{"compound": "SmKO2", "space_group": "P63/mmc", "method": "SevenNet-0 (machine-learned potential)", "unit cell volume [Å³]": 162.6, "number of atoms in the cell": 8}
{"compound": "Na2BaPb2TeSe3", "space_group": "R3m, no. 160", "method": "r²SCAN+rVV10", "unit cell volume (hexagonal axes, 27 atoms) [Å³]": 824.3, "volume per atom [Å³]": 30.53}
{"compound": "GdPdGe", "space_group": "P-62m, no. 189", "method": "MACE-MPA-0 (machine-learned potential)", "unit cell volume [Å³]": 183.8, "number of formula units Z": 3}
{"compound": "LuCo4Ga", "space_group": "F-43m, no. 216", "method": "mBEEF", "unit cell volume [Å³]": 318.8, "number of formula units Z": 4}
{"compound": "Mg3ZnAg2F10", "space_group": "Cm, no. 8", "method": "GGA-PBEsol", "unit cell volume [Å³]": 403.0, "number of formula units Z": 2, "volume per atom [Å³]": 12.59}
{"compound": "RuNi4Si10", "space_group": "R-3m", "method": "GFN1-xTB (tight binding)", "unit cell volume (hexagonal axes, 45 atoms) [Å³]": 685.5}
{"compound": "Eu2OI2", "space_group": "P-3m1, no. 164", "method": "r²SCAN+rVV10", "unit cell volume [Å³]": 143.9, "number of atoms in the cell": 5}
{"compound": "aluminium (Al)", "space_group": "Fm-3m, no. 225", "method": "r²SCAN", "unit cell volume [Å³]": 63.49, "number of atoms in the cell": 4, "volume per atom [Å³]": 15.87}
{"compound": "BaAl2TiO6", "space_group": "P4/mmm, no. 123", "method": "rigid-ion Morse (force field)", "unit cell volume [Å³]": 107.4, "number of atoms in the cell": 10}
{"compound": "SrTi2SnO6", "space_group": "P4/mmm, no. 123", "method": "AM05", "unit cell volume [Å³]": 119.0, "number of atoms in the cell": 10}
{"compound": "CaCuMg14O16", "space_group": "Pmmm", "method": "r²SCAN+U+rVV10", "unit cell volume (32 atoms) [Å³]": 305.9}
{"compound": "Rb2Np2SnSe6", "space_group": "C2/m, no. 12", "method": "r²SCAN+rVV10", "unit cell volume (22 atoms) [Å³]": 739.0, "volume per atom [Å³]": 33.59}
{"compound": "diamond-cubic germanium", "method": "r²SCAN+rVV10", "unit cell volume (8 atoms) [Å³]": 181.0}
{"compound": "CdHg2Zn2S5", "space_group": "I-4m2, no. 119", "method": "MACE-MPA-0 (machine-learned potential)", "unit cell volume [Å³]": 479.7, "number of formula units Z": 2, "volume per atom [Å³]": 23.98}
{"compound": "CuNiMn4Se8", "space_group": "F-43m, no. 216", "method": "r²SCAN", "unit cell volume (56 atoms) [Å³]": 1133}
{"compound": "bismuth vanadium tetraoxide (BiVO4)", "space_group": "Pnna, no. 52", "method": "r²SCAN+rVV10", "unit cell volume (Z = 4) [Å³]": 304.3}
{"compound": "gahnite (zinc aluminate)", "method": "GGA-PBE", "unit cell volume (Z = 8) [Å³]": 546.8, "volume per atom [Å³]": 9.764}
{"compound": "MgMnO3", "space_group": "Pm-3m, no. 221", "method": "CHGNet 0.3.0 (machine-learned potential)", "unit cell volume [Å³]": 51.98, "number of atoms in the cell": 5}
{"compound": "LuBS3", "space_group": "Pna21, no. 33", "method": "GGA-PBE", "unit cell volume [Å³]": 374.8, "number of formula units Z": 4, "volume per atom [Å³]": 18.74}
{"compound": "Hg2GeTe4", "space_group": "Fmm2, no. 42", "method": "r²SCAN", "unit cell volume [Å³]": 985.6, "number of atoms in the cell": 28, "volume per atom [Å³]": 35.20}
{"compound": "WC-type zirconium monosulfide", "space_group": "P-6m2, no. 187", "method": "r²SCAN", "unit cell volume [Å³]": 35.81, "number of atoms in the cell": 2}
{"compound": "zirconium(IV) silicate (ZrSiO4)", "space_group": "P4/mmm, no. 123", "method": "GGA-PBEsol", "unit cell volume (Z = 1) [Å³]": 56.78, "volume per atom [Å³]": 9.463}
{"compound": "ZrNbCAs", "space_group": "P-3m1, no. 164", "method": "r²SCAN", "unit cell volume (16 atoms) [Å³]": 245.4}
{"compound": "Sc3In5BAl3N12", "space_group": "P31m", "method": "GGA-PBEsol", "unit cell volume [Å³]": 308.2, "number of formula units Z": 1}
{"compound": "ordered Mg0.5Zn0.5S", "space_group": "Pna21, no. 33", "method": "revPBE0", "unit cell volume (16 atoms) [Å³]": 347.0}
{"compound": "rock-salt ThN", "space_group": "Fm-3m", "method": "GGA-PBEsol", "unit cell volume [Å³]": 134.5, "number of formula units Z": 4, "volume per atom [Å³]": 16.81}
{"compound": "bismuth zinc oxyborate (Bi2ZnB2O7)", "space_group": "Pba2, no. 32", "method": "LAK", "unit cell volume (48 atoms) [Å³]": 603.4}
{"compound": "Li2NbVS4", "space_group": "Amm2, no. 38", "method": "MACE-MPA-0 (machine-learned potential)", "unit cell volume (Z = 2) [Å³]": 249.9}
{"compound": "TaMn6Al3As3", "space_group": "P-6m2, no. 187", "method": "GGA-PBEsol", "unit cell volume (13 atoms) [Å³]": 175.5, "volume per atom [Å³]": 13.50}
{"compound": "strontium gallate (SrGa2O4)", "space_group": "P21/c, no. 14", "method": "r²SCAN", "unit cell volume (Z = 8) [Å³]": 790.2}
{"compound": "double perovskite Sr2NiOsO6", "space_group": "I4/m, no. 87", "method": "r²SCAN", "unit cell volume (20 atoms) [Å³]": 241.2}
{"compound": "Zr2GaC", "space_group": "R-3m, no. 166", "method": "DFT-LDA", "unit cell volume (hexagonal axes) [Å³]": 191.9, "number of atoms in the cell": 12}